[r2SCAN+rVV10] AgCs4Cl3 (P4/mmm): volume per atom = 36 Å³ per atom
[LDA] Ta3SbO10 (Amm2) (remark: doubtful): conduction-band effective mass = 1.15 mₑ